DFT results

According to DFT (r2SCAN), tetragonal IrRh₃Ca₂P₄ (space group P4̄m2, No. 115) has a closest Rh–P contact distance of 2.33 Å, a closest Ir–P contact distance of 2.43 Å and a closest Ca–P contact distance of 3.07 Å. According to TASK, LiAc2FeO6 (space group Fm-3m) (remark: not the ground state) has a maximum site-projected spin moment of 2.807 μ_B. According to DFT (r2SCAN), monoclinic ZrK₂F₆ (space group C2/c, No. 15) has a calculated smallest direct gap of 6.45 eV. According to r2SCAN+rVV10 with HSE06 band edges, the In vacancy in rhombohedral ordered In₀.₅Al₀.₅Sb (space group R3m, No. 160) (remark: further charges may be stable) has a number of singly occupied orbitals in the -2 charge state of 1 and a number of singly occupied orbitals in the -3 charge state of 0.00.